First-principles data

trigonal C2 Pt1 Rb2 (P-3m1), evaluated at temperature T = 600 K | DFT-r2SCAN | lattice thermal conductivity within one 100 nm grain (a): 0.58 W/(m K) | lattice thermal conductivity within one 100 nm grain (b): 0.58 W/(m K) | lattice thermal conductivity within one 100 nm grain (c): 6.8 W/(m K)
Ca4Si2O7F2 (P21/c), at 300 K | DFT-r2SCAN | lattice thermal conductivity within one 100 nm grain (a): 1.6 W/(m K) | lattice thermal conductivity within one 100 nm grain (b): 1.4 W/(m K) | lattice thermal conductivity within one 100 nm grain (c): 1.5 W/(m K)
chalcopyrite magnesium silicon nitride (I-42d), evaluated at temperature T = 600 K | DFT-r2SCAN | lattice thermal conductivity within one 100 nm grain (a): 18 W/(m K) | lattice thermal conductivity within one 100 nm grain (b): 18 W/(m K) | lattice thermal conductivity within one 100 nm grain (c): 16 W/(m K)
orthorhombic Cu2 S2 Se2 Sn1 Zn1 (Fmm2), evaluated at temperature T = 300 K | DFT-r2SCAN | lattice thermal conductivity within one 100 nm grain (a): 3.1 W/(m K) | lattice thermal conductivity within one 100 nm grain (b): 3.4 W/(m K) | lattice thermal conductivity within one 100 nm grain (c): 2.4 W/(m K)